DFT results

layered perovskite Sr2RuO4 (I4/mmm), Ca substituting for Ru, 1 in 5 / TM (remark: doubtful: the average over energy may be far from the value at the Fermi level itself, and can even change the other way) / density of states within about 0.4 eV of the Fermi level 0.463 states/eV per atom
Co₂PtAl₄ (R3̄m), ordered R3̄m structure with 50% unlike-atom pairs / r²SCAN / density of states within about 0.4 eV of the Fermi level 0.444 states/eV per atom / energy relative to the R-3m order with 100% unlike pairs -63.54 meV/atom
Au4Cu3 (I4/mmm), neutral Au-on-Cu antisite (13-fold site), 35-atom cell / r²SCAN / density of states within about 0.4 eV of the Fermi level 0.280 states/eV per atom
MgTi₃C (Pm3̄m), neutral antisite magnesium on the titanium sublattice (Mg_Ti), 40-atom host supercell / BLYP / density of states within about 0.4 eV of the Fermi level 0.728 states/eV per atom
Li₃LaNb₄O₁₂ (Im3̄) / PBEsol / density of states within about 0.4 eV of the Fermi level 0.194 states/eV per atom
NiPd₂Fe (P4/mmm) / LDA (VWN) / density of states within about 0.4 eV of the Fermi level 1.030 states/eV per atom / spin polarisation near the Fermi level -59.99 % / largest spin moment on one atom 3.089 μB
Ba9In4 (P-1), neutral Ba vacancy (3-fold site), 26-atom cell / r²SCAN / density of states within about 0.4 eV of the Fermi level 1.111 states/eV per atom
Zr₅P₂S₄ (R3̄m) / r2SCAN-L / density of states within about 0.4 eV of the Fermi level 0.373 states/eV per atom
NiPt₅Cu₄Ga₂ (C2/m), at a pressure of 12 GPa / r²SCAN / density of states within about 0.4 eV of the Fermi level 0.378 states/eV per atom
Rh2O3(II)-type ferric oxide, nickel-for-iron substitution (Ni_Fe), 1 in every 16 substituted / PBEsol (remark: doubtful) / density of states within about 0.4 eV of the Fermi level 0.749 states/eV per atom / spin polarisation near the Fermi level -81.62 % / net spin moment of the cell 14 μB / largest spin moment on one atom 0.918 μB
TiWCoPt (Pmmm), neutral missing titanium atom (V_Ti), 32-atom host supercell / N12 / density of states within about 0.4 eV of the Fermi level 1.002 states/eV per atom
MoSi₇C₈ (P3m1), indium-for-silicon substitution (In_Si) (site 4 of 7), x_In = 14.3% / r²SCAN / density of states within about 0.4 eV of the Fermi level 0.161 states/eV per atom
Zr₃Zn₄Se (I4/mcm), phosphorus-for-selenium substitution (P_Se), 1 in every 4 substituted / HISS / density of states within about 0.4 eV of the Fermi level 0.383 states/eV per atom
Au5Ag6Ga (C2/m) / LDA / density of states within about 0.4 eV of the Fermi level 0.292 states/eV per atom
MnPd₈ (I4/mmm), without spin polarization / r²SCAN / density of states within about 0.4 eV of the Fermi level 1.651 states/eV per atom / energy relative to the ferromagnetic start 2971 meV per Mn atom
RuCu₃Al₆ (P3m1), tin-for-aluminum substitution (Sn_Al) (site 3 of 6), 1 in every 24 substituted / SG4 / density of states within about 0.4 eV of the Fermi level 0.215 states/eV per atom
Ba₂AgZn₃Sb₄ (P4̄m2), tin-for-antimony substitution (Sn_Sb) (site 1 of 3), x_Sn = 25% / optB88-vdW / density of states within about 0.4 eV of the Fermi level 0.235 states/eV per atom
Au3Ag2In3 (C2/m), Sn substituting for In (next to 4 Ag and 6 Au), 1 in 9 / r²SCAN / density of states within about 0.4 eV of the Fermi level 0.291 states/eV per atom
In₅AlAs₆ (P1̄), neutral missing indium atom (V_In) (site 3 of 3), 36-atom host supercell / rMS-RPBEl / density of states within about 0.4 eV of the Fermi level 0.433 states/eV per atom
Pd₉AuSn₂ (P3̄m1) / AM05 / density of states within about 0.4 eV of the Fermi level 0.502 states/eV per atom
Pd₂CuIn (P4/mmm), neutral antisite copper on the palladium sublattice (Cu_Pd), 32-atom host supercell / AM05 / density of states within about 0.4 eV of the Fermi level 0.271 states/eV per atom
Sn4Cd2SeTe5 (P3m1) / LDA / density of states within about 0.4 eV of the Fermi level 0.204 states/eV per atom
ZrMo₃S₂Te₆ (P3m1), constrained to the TiMo₃S₂Te₆ lattice / HSE06 / density of states within about 0.4 eV of the Fermi level 0.247 states/eV per atom
ordered V₂Al₀.₅In₀.₅C (P6̄m2), (1+1) SL / vdW-DF / density of states within about 0.4 eV of the Fermi level 0.633 states/eV per atom
AlB2-type zirconium diboride (P6/mmm), phosphorus-for-boron substitution (P_B), 1 in every 16 substituted / r²SCAN / density of states within about 0.4 eV of the Fermi level 0.194 states/eV per atom
D03 Fe₃Ge, silver-for-iron substitution (Ag_Fe) (next to 4 Fe and 4 Ge), x_Ag = 16.7% / PBEsol / density of states within about 0.4 eV of the Fermi level 0.720 states/eV per atom / spin polarisation near the Fermi level -20.25 % / net spin moment of the cell 9.514 μB / largest spin moment on one atom 2.544 μB
Cr₂Ru (Fd3̄m) / MS2 / density of states within about 0.4 eV of the Fermi level 0.807 states/eV per atom
FeRhPdZn (F4̄3m), aluminum-for-iron substitution (Al_Fe), 1 in every 8 substituted / r²SCAN / density of states within about 0.4 eV of the Fermi level 0.519 states/eV per atom / spin polarisation near the Fermi level -57.72 % / net spin moment of the cell 28.64 μB / largest spin moment on one atom 3.449 μB
ThSi2-type yttrium disilicide (I4₁/amd) / BEEF-vdW / density of states within about 0.4 eV of the Fermi level 0.415 states/eV per atom
NbGa (P21/m) / LDA / density of states within about 0.4 eV of the Fermi level 0.304 states/eV per atom
TaWMo₄Al₂ (R3̄m) / PBEsol / density of states within about 0.4 eV of the Fermi level 0.926 states/eV per atom
ZrTi₂N₃ (P3̄m1), hafnium-for-zirconium substitution (Hf_Zr), 1 in every 8 substituted / HSE06 / density of states within about 0.4 eV of the Fermi level 0.303 states/eV per atom